DFT results

r2SCAN+rVV10 gives Zn₂TeS (I4̄2d) a conventional cell volume of 374.2 Å³ and a number of formula units Z of 4.
HSEsol gives C15 Ru₂La (Fd3̄m) a conventional cell volume (Z = 8) of 441.1 Å³.
HSE predicts that HgPd₅ (Cmmm) has a conventional cell volume (Z = 2) of 188.7 Å³.
GGA-PBE predicts that ZrTiGe2Si2 (C2) has a conventional cell volume of 196.8 Å³ and a number of formula units Z of 2.